[r2SCAN] Ba3SrTc2N6 in P-3m1: volume = 21.4 Å³ per atom